First-principles data

Task: estimate the r2SCAN+U result for K3AgNi2F9 in C2/m.
Answer: electric field gradient V_zz at Ag -19.2 ×10²¹ V/m², electric field gradient asymmetry η at the silver nucleus 0.05, electric field gradient V_zz at Ni -1.62 ×10²¹ V/m², electric field gradient asymmetry η at the nickel nucleus 0.02, absolute value of eQV_zz/h at the nickel nucleus 6.34 MHz and highest nuclear quadrupole resonance frequency of nickel 3.17 MHz

Q: What does GGA-PBEsol give for the (101) surface of Nb3Si2 in P4/mbm (10.8 Å film)?
A: The density of states N(E) averaged over approximately E_F ± 0.2 eV is 0.599 states/eV per atom.

Q: What does HSE06+SOC give for Cd4BeTe5 in I-4?
A: The intrinsic S_aa(900 K) is -563 μV K⁻¹ and the S_c (undoped, 900 K) is -582 μV K⁻¹.

Q: What does HSE give for the Sr 3d5/2 XPS peak of scheelite strontium tungstate in I4_1/a?
A: The core-level binding energy referenced to the VBM is 128.97 eV.